crystal & symmetry & functional & unit-cell volume (hexagonal axes) [Å³] & number of formula units Z \\
\hline
Rb$_2$CaSe$_2$O$_6$ & R$\bar{3}$m, #166 & r2SCAN+rVV10 & 747.8 & 3 \\